Calculated properties

Compound; Space group; System; Theory; Remark; Result; lab value
CNBr; #59; -; r2SCAN+D4; -; NQR transition frequency ν(⁷⁹Br) 354.88 MHz; -
Au2HgSiTe4; #82; -; r2SCAN+rVV10; -; magnetic moment per atom 0.00 μ_B/atom; -
RhNaCs2F6; #225; -; PBEsol, quasi-harmonic to first order; -; "average linear thermal expansion coefficient at 300 K (PBEsol) 31.8 10⁻⁶/K; mode-averaged Grüneisen parameter at 300 K calculated with the PBEsol functional 1.67; α_V B_T (300 K, PBEsol) 3.71 MPa/K"; -
LiMn2AsTe; P4/nmm; -; r2SCAN+rVV10; -; "theoretical density 4.79 g cm⁻³; energy relative to competing phases 28 meV per atom; cohesion energy 3.46 eV atom⁻¹"; -
rock salt strontium sulfide; #225; biaxial ε_∥ = +3.6%, (001) plane; PBEsol; -; "ν_VRH 0.199; longitudinal wave speed c_L in a polycrystal 4.778 km/s; polycrystalline shear wave velocity 2.928 km/s; θ_D from elastic constants 316.1 K"; -
Zn2BaKAs2; #194; -; r2SCAN; -; bulk modulus B_0 39 GPa; -
Pd3Nb; #139; in the NbNi3 lattice; r2SCAN; -; "mean density of states in a window of roughly ±0.2 eV centred on E_F 0.352 states/eV per atom; average Fermi velocity 5.828 10⁵ m/s"; -
rock salt nickel oxide; -; -; PBEsol+DMFT at 600 K; -; DMFT magnetic-ion character of the band-edge states (lesser of the two edge values, 0 if there is no gap or a broad band defines it) 0.0 %; -
alpha-LiAlO2; R-3m; -; PET-OMAD-S (machine-learned potential); -; bulk modulus B_0 140 GPa; -
BeZn3Te4; #215; -; r2SCAN+rVV10; -; "min. optical phonon freq. (Γ point) 58 cm-1; wavenumber of the highest vibrational mode at the Brillouin zone center with TO–LO splitting 431 cm-1; 1/ε_∞ − 1/ε_0 0.0304"; -
Cd3K2RbSb3; #189; -; HSEsol; -; magnetic moment per atom 0.00 μ_B/atom; -
Cu; Fm-3m; +3% uniaxial strain along [111], other dimensions held; GFN1-xTB (tight binding); -; "strain energy per atom 3.148 meV per atom; σ (uniaxial, tension positive) 2.487 GPa"; -
In2NAs; #115; -; PBE; doubtful; average Fermi velocity 2.713 10⁵ m/s; -
TaInSe2; #166; -; PBE; -; formation energy -0.57 eV atom⁻¹; -
zinc blende boron antimonide; -; -; r2SCAN; -; volume per atom 18.1 A^3/atom; -
Rb3Lu(PO4)2 (rubidium lutetium double phosphate); #147; -; r2SCAN; -; "elastic bulk modulus 61 GPa; shear modulus 31 GPa; E-modulus 79 GPa"; -
Al2AsN; #115; -; LAK; -; computed band gap 0.00 eV; -
CrK4Se2Cl3; #166; compare: mixture; RPBE; -; RPBE band gap 0.71 eV; -
AgTiLi2B4; #187; -; r2SCAN+rVV10; -; magnetic moment per atom 0.00 μ_B/atom; -
Na7Sn2I11; C2/m; gap: HSE06, wavelength: 589, thickness: 500; r2SCAN with independent particles and HSE06's gap, where absorption reaches 1 per μm; -; photon energy at which the absorption coefficient reaches 1 μm⁻¹ 2.23 eV; -
CoPtO2 (platinum cobaltate); #166; -; r2SCAN+rVV10, for the best-conducting or the mean polarisation; -; first plasmon energy E_p (best-conducting or mean polarisation) 5.30 eV; -
tetradymite-type Bi2Te2Se; #166; pair: Se Te; PET-MAD, in a cluster expansion on structures that the potential relaxed and DFT didn't; -; "disordering temperature from a cluster expansion fitted to a machine-learning potential 792 K; proportion of antisites at 1000 K predicted by a cluster expansion of machine learning interatomic potential energies 34.6 %; cluster-expansion ordering energy based on a machine-learned interatomic potential 27 meV per atom"; -
SnF2 (stannous fluoride); #136; -; r2SCAN; -; formation energy -2.21 eV atom⁻¹; SnF2 (monoclinic, C2/c): formation enthalpy -649 kJ/mol
NiFe3As2; #6; -; r2SCAN; -; formation energy -0.07 eV atom⁻¹; -